Simulation summary

compound	symmetry	method	bulk-to-shear modulus ratio	speed of longitudinal sound waves [km/s]	S-wave velocity V_S [km/s]	mean sound speed [km/s]	θ_Debye [K]	theoretical minimum κ_L [W/(m K)]
Hf2Pt2AlSb	I-42d	DFT (r2SCAN)	2.13	4.51	2.42	2.71	294	0.70